Simulation summary

Crystal, Symmetry, System, Functional, Remark, Result
Co5Ni4, "I4/mmm, No. 139", -, r²SCAN, -, permittivity at 633 nm (ε1) -9.7; permittivity at 633 nm (ε2) 20
half-Heusler NbCoSb, -, -, r²SCAN, -, volume 18 Å³ per atom
stannite-type Cu2CdSnTe4, -, substitutional Cr on the Sn site (Cr_Sn), r2SCAN+rVV10 with HSE06 band edges, -, zero phonon line (hole capture at charge -1) 0.54 eV; relaxation energy (hole capture at charge -1) 0.09 eV; emission peak if radiative (hole capture at charge -1) 0.46 eV; emission width at 300 K (hole capture at charge -1) 0.16 eV
Ag3InTiSe4, P-43m, -, r2SCAN+rVV10 shifted to the HSE06 gap, -, refractive index at long wavelengths 2.73; electronic permittivity 7.44; refractive index at 589 nm 3.17; onset of direct absorption at 1 per μm 2.44 eV; theoretical onset above band gap 0.29 eV; onset of direct absorption at 10 per μm 2.72 eV
Ga5As3Te3, "Pmm2, No. 25", -, r2SCAN+rVV10, -, energy of formation -0.4 eV per atom
Sr3BN3, "P4/mmm, No. 123", T/K = 300, r²SCAN, -, lattice thermal conductivity (a) 5.5 W/(m K); lattice thermal conductivity (b) 5.5 W/(m K); lattice thermal conductivity (c) 3.3 W/(m K)
TaSiN glass (atomic ratio Ta:Si:N = 36:14:50), -, -, r²SCAN, a learned potential made the glass, density 9.98 g/cm³
LaIr3P, I4mm, -, r²SCAN, -, resistivity times mean free path along worst axis 37.0 ×10⁻¹⁶ Ω m²
Co2MnTe3, "P21/m, No. 11", -, r2SCAN+rVV10, -, volume 23 Å³ per atom
Ag4GaAl2, P3m1, -, r²SCAN, -, shear modulus 30.7 GPa; Young's modulus 83.4 GPa; Poisson ratio 0.36; density 7.90 g/cm³; hydrostatic bulk modulus 98.9 GPa; universal anisotropy index 0.34
Mg2RuO4, "P4122, No. 91", -, r²SCAN, -, density 4.70 g/cm³; energy above competing phases 36 meV/atom; cohesive energy 5.19 eV/atom
NbW2S3Te3, "Cm, No. 8", "sheet, N = 3 layers", r2SCAN+rVV10, -, mean distance to the nearest neighbour 2.507 Å; height between the outermost atoms 17.48 Å; mean spacing of the layers 6.814 Å